Computed values

Within r²SCAN+rVV10, orthorhombic USe2Br (space group Cmcm) is found to have an electron occupation of the 6d subshell per uranium atom of 2.6, an electron occupation of the 5f subshell per uranium atom of 2.8, a DOS-weighted average of E − E$_{F}$ over occupied U 5f states of -1.14 eV, an electron occupation of the 4p subshell per selenium atom of 4.2, a DOS-weighted average of E − E$_{F}$ over occupied Se 4p states of -2.23 eV and an electron occupation of the 4p subshell per bromine atom of 5.1.

ordered Ba$_{3}$As$_{1.5}$P$_{0.5}$ (space group P2$_{1}$/c) was studied in r²SCAN+rVV10, where its energy above the convex hull equals 61 meV atom⁻¹, its E$_{coh}$ equals 3.88 eV/atom and its density equals 4.49 g/cc.

TcPoF$_{6}$ (space group C2/m) was studied in HSE06 hybrid DFT, where its calculated band gap equals 1.92 eV.

Ba3Pd7Pt2 (space group R-3m) was studied in r2SCAN meta-GGA, where its Drude plasma frequency equals 1.77 eV, its rms Fermi velocity ⟨v_F²⟩^(1/2) equals 1.87 ×10⁵ m/s, its ρ$_{0λ}$ product equals 39.2 ×10⁻¹⁶ Ω m², its smallest intraband plasma frequency equals 1.64 eV, its Drude plasma energy (maximum over directions) equals 2.00 eV and its resistivity–mean free path product along the best axis equals 24.5 ×10⁻¹⁶ Ω m².

Within r²SCAN+U, PrMnGeO$_{5}$ (space group P-1) is found to have a mean atoms-in-molecules (AIM) charge on Pr of 2.29 e, a mean atoms-in-molecules (AIM) charge on Mn of 1.87 e, a mean atoms-in-molecules (AIM) charge on Ge of 2.42 e and a mean atoms-in-molecules (AIM) charge on O of -1.32 e.

K$_{3}$As$_{2}$Te$_{4}$ (space group C2/c) was studied in r²SCAN+rVV10, where its As 4s partial density of states at the Fermi level per eV per As atom equals 0.079, its As 4p partial density of states at the Fermi level per eV per As atom equals 0.59, its Te 5s partial density of states at the Fermi level per eV per Te atom equals 0.025 and its Te 5p partial density of states at the Fermi level per eV per Te atom equals 0.40.

Within AM05, C1b MnNiSb is found to have a net spin moment of 1.33 μB/atom. When it is measured, the saturation moment per atom is 1.3 μB (C1b).

Ba$_{3}$Sc$_{2}$MoO$_{9}$ (space group P-3m1) was studied in r2SCAN meta-GGA, where its cell volume per atom equals 14.0 A^3/atom.

Within r²SCAN with HSE06 band edges, Cr on In's site in Ca3InP3 (space group Pnma) is found to have an emission linewidth at room temperature for electron capture by the 0 charge state of 0.34 eV.

VP$_{4}$O$_{12}$ (space group P2$_{1}$) was studied in r²SCAN+U, where its elastic constant C$_{44}$ equals 20.4 GPa, its elastic constant C$_{55}$ equals 23.7 GPa, its elastic constant C$_{66}$ equals 31.7 GPa, its elastic constant C$_{15}$ equals 16.7 GPa, its elastic constant C$_{25}$ equals -3.0 GPa and its elastic constant C$_{35}$ equals 9.5 GPa.

CaErTe2 (space group R-3m) was studied in linear response in r²SCAN, where its electron-phonon coupling constant λ equals 0.35.

Within r2SCAN meta-GGA, ordered Zr$_{0.5}$Ti$_{0.5}$Ga (space group P4/mmm) is found to have a first-neighbor distance r(Ti–Ga) of 2.89 Å and a first-neighbor distance r(Zr–Ga) of 2.89 Å.

Within r2SCAN meta-GGA, NaNp2F7 (space group C2/m) is found to have a magnitude of m$_{s}$(Np) with SOC of 3.25 μ_B.

Within r²SCAN+SOC, the (110) surface of TiMo3 (space group Fm-3m) (11.0 Å film) (remark: doubtful) is found to have a DOS within ~0.2 eV of E$_{F}$ of 0.849 states/eV per atom.

Within r²SCAN+rVV10, C$_{3}$Se$_{2}$Cl$_{4}$ (space group P2$_{1}$/m) is found to have an energy above the convex hull of 258 meV atom⁻¹, an E$_{coh}$ of 3.79 eV/atom and a density of 2.93 g/cc.

The (111) facet of B19 WIr was studied in r2SCAN meta-GGA, where its E$_{vac}$ − E$_{F}$ equals 4.94 eV.

ScInSn$_{2}$Cl$_{8}$ (space group P-1) was studied in r²SCAN+rVV10, where its first-neighbor distance r(Sc–Cl) equals 2.45 Å, its first-neighbor distance r(Sn–Cl) equals 2.56 Å and its first-neighbor distance r(In–Cl) equals 3.08 Å.

Within r2SCAN meta-GGA, Tl$_{2}$CaP$_{4}$O$_{12}$ (space group I-4) is found to have a cell volume per atom of 14.8 A^3/atom.

Within r²SCAN with hybrid band edges, the Sc$_{0.9}$Al$_{0.1}$O$_{1.5}$–4H-SiC interface (remark: a learned potential made the glass; this method failed a lab check: barrier for electrons) is found to have a conduction band discontinuity (barrier for electrons) of 0.551 eV.

Within r2SCAN meta-GGA, RhGeO$_{4}$ (space group Cmmm) is found to have a reflectivity at 450 nm of 21 %, a reflectivity at 550 nm of 18 %, a reflectivity at 633 nm of 19 % and a reflectivity at 650 nm of 19 %.

PbTi$_{3}$O$_{7}$(001) deposited on LaTaO$_{4}$(011), lattice match 2 was studied in r²SCAN+rVV10 with HSE06 band edges, where its hole barrier from the film into the substrate equals 1.14 eV and its electron barrier from the substrate into the film equals -0.575 eV.

Within HSE06 with spin–orbit coupling, electron carriers in In$_{2}$GeTe$_{4}$ (space group I-4) is found to have a S (300 K, doping 1e+18 cm⁻³) of -562 μV K⁻¹, a S (300 K, doping 1e+19 cm⁻³) of -366 μV K⁻¹, a S (300 K, doping 1e+20 cm⁻³) of -188 μV K⁻¹ and a S (300 K, doping 1e+21 cm⁻³) of -61 μV K⁻¹.

Within r²SCAN+U+rVV10, CuRuO4 (space group I41/a) is found to have a (ρλ)_max (worst transport axis) of 38.6 ×10⁻¹⁶ Ω m².

Within r2SCAN meta-GGA, ScPtGaAl (space group Cmc21) is found to have a volume-specific absorption cross-section σ$_{abs}$/V of a small sphere in H₂O (400–700 nm) of 16 μm²/μm³ and a volume-specific absorption cross-section σ$_{abs}$/V of a small sphere in H₂O (700–1350 nm) of 5.1 μm²/μm³.

Within r2SCAN meta-GGA, Sc$_{4}$PdAu$_{2}$Ga (space group R-3m) (remark: metallic, and in good metals electrons carry most of the heat) is found to have a Pugh's ratio B/G of 2.73, a longitudinal sound velocity v$_{L}$ of 4.44 km/s, a transverse sound velocity of 2.20 km/s, an average elastic wave velocity v$_{m}$ of 2.47 km/s, a Debye temperature of 276 K and a lower limit of lattice thermal conductivity of 0.69 W/(m·K).

Within r2SCAN meta-GGA, C15 HfZn$_{2}$ (space group Fd-3m) is found to have a vib. free energy (50 K) of 26 meV atom⁻¹, a vib. free energy (100 K) of 21 meV atom⁻¹, a vib. free energy (200 K) of 0.0 meV atom⁻¹, a vib. free energy (298 K) of -33 meV atom⁻¹, a vib. free energy (600 K) of -177 meV atom⁻¹ and a vib. free energy (1000 K) of -428 meV atom⁻¹.

Within r²SCAN+rVV10 with HSE06 band edges, a vertical Mo$_{0.75}$W$_{0.25}$Te$_{2}$/ZrNCl heterostructure of monolayers is found to have an electron barrier from the bottom layer into the top layer of 0.915 eV.

Ca$_{2}$Ir$_{4}$Ge$_{3}$Si (space group P-4m2) was studied in r2SCAN meta-GGA, where its (ρλ)_max (worst transport axis) equals 52.1 ×10⁻¹⁶ Ω m².

Within r²SCAN+rVV10, ordered Sn$_{0.1}$Ge$_{0.9}$ (space group I-4m2) is found to have a cell volume per atom of 23.7 A^3/atom.

Within r2SCAN meta-GGA, V$_{3}$Mn$_{3}$Si$_{2}$ (space group R3m) is found to have a net spin moment of 0.50 μB/atom.

La$_{2}$Rh$_{4}$ZnGa$_{3}$ (space group P-4m2) was studied in r2SCAN meta-GGA, where its imaginary part of the interband dielectric function at 3 eV equals 13 and its imaginary part of the interband dielectric function at 5 eV equals 5.4.

Within r²SCAN+rVV10, Pm-3m TiRu(100) on Fm-3m BaTe(100) is found to have a shortest interatomic distance across the interface of 2.68 Å and an interface dipole barrier of 0.870 eV.